DFT results

Formula, Space group, Functional, Superconducting Tc within the isotropic approximation to Eliashberg theory [K]
SrGaN, P4/nmm, isotropic Eliashberg theory in PBEsol, 0.0
La2Pt, Pnma, isotropic Eliashberg theory in r²SCAN, 3.5
ZrCd, P4/nmm, isotropic Eliashberg theory in PBEsol, 1.7
CaZrAl4, R-3m, isotropic Eliashberg theory in PBEsol, 0.0
TlPb3Se3S, Pm-3m, isotropic Eliashberg theory in PBEsol, 4.7
Zr6N, P-31m, isotropic Eliashberg theory in PBEsol, 7.2
LaPd2SiP, I4mm, isotropic Eliashberg theory in PBEsol, 0.1
Li4Si, I4/m, isotropic Eliashberg theory in r²SCAN, 0.0
NaCaPdH6, F-43m, isotropic Eliashberg theory in PBEsol, 3.7
La2ScMg, Fm-3m, isotropic Eliashberg theory in PBEsol, 2.6
NbGeSb, P4/nmm, isotropic Eliashberg theory in PBEsol, 0.0
BaAgH3, Pm-3m, isotropic Eliashberg theory in PBEsol, 3.7